Calculated properties

Hf2SnS4TeSe [Cm, monoclinic]; rVV10; unit cell volume (Z = 2): 468.2 Å³; volume per atom: 26.01 Å³
Ca2Ag2Al3Ga3 [C2, monoclinic]; PET-MAD-S 1.6 (machine-learned potential); unit cell volume: 399.0 Å³; number of formula units Z: 2
LaO2 [C2/m, monoclinic]; MACE-MPA-0 (machine-learned potential); unit cell volume (12 atoms): 186.6 Å³; volume per atom: 15.55 Å³
ZrTi2C [P63/mmc, hexagonal]; GGA-PBEsol; unit cell volume: 121.0 Å³; number of atoms in the cell: 8
Li2MgZn [Fm-3m, cubic]; LDA; unit cell volume: 245.1 Å³; number of formula units Z: 4
Sc2Li [P21/m]; SevenNet-l3i5 (machine-learned potential); unit cell volume: 136.9 Å³; number of atoms in the cell: 6
PdAgCu [P3m1, trigonal]; EAM (force field); unit cell volume: 44.29 Å³; number of atoms in the cell: 3; volume per atom: 14.76 Å³
MnSb2F12 [P-1, triclinic]; r²SCAN+rVV10; unit cell volume (15 atoms): 199.0 Å³; volume per atom: 13.27 Å³